We ran DD-RSH-CAM with spin-orbit coupling on NbSeF9 (space group No. 146) and found that its calculated band gap is 10.2 eV. We ran DFT-r2SCAN on Pd2AgGa8 (space group No. 12) and found that its ε2^inter(3 eV) is 13 and its ε2^inter(5 eV) is 4.7. We ran DFT-r2SCAN on amorphous Zr0.667Co0.166Fe0.166 (remark: a learned potential made the glass) and found that its ρ is 7.00 g/cm^3. When ZnAlAsS (space group No. 160) is calculated with SCAN, the me* is 0.19 m_0.